First-principles data

With PET-OMAD-S (machine-learned potential), we obtain for MgCu2-type ZrW2 a lowest zone-centre optic mode frequency (negative when imaginary) of 140.2 1/cm, a linear CTE α_avg (300 K) of 4.144 ppm/°C, a Grüneisen parameter at room temperature of 1.194, a constant-pressure heat capacity at room temperature of 71.67 J/(mol K) and a standard entropy at 298.15 K of 102.48 J/(mol K).

With GGA-PBEsol, we obtain for TaAs [I41md] a lowest zone-centre optic mode frequency (negative when imaginary) of 125.4 1/cm, a linear CTE α_avg (300 K) of 6.003 ppm/°C, a Grüneisen parameter at room temperature of 1.513, a constant-pressure heat capacity at room temperature of 46.70 J/(mol K) and a standard entropy at 298.15 K of 60.24 J/(mol K).